Computed values

r2SCAN+rVV10 gives SrLaPd2Sb2 in P6_3/mmc, hexagonal an energy above the ground-state hull of 8 meV per atom, a cohesive energy E_c of 4.58 eV atom⁻¹, a total DOS at the Fermi energy of 0.28 per eV per atom, a bare electronic specific heat coefficient γ of 3.96 mJ/(mol K²), a density of 7.24 g cm⁻³ and a formation enthalpy with spin-orbit coupling of -1.136 eV atom⁻¹.